Calculated properties

Crystal  Space group  Method  Remark  Result
CrAsS2  C2/m  SevenNet-l3i5 (machine-learned potential)  doubtful: it relaxed to a cell whose proportions differ from the given one's by over 8%  cell volume 135.6 Å³; number of formula units Z 2
InMoO3 (indium molybdenum oxide)  R-3  HSE06  -  cell volume (hexagonal axes) 367.5 Å³; number of atoms in the cell 30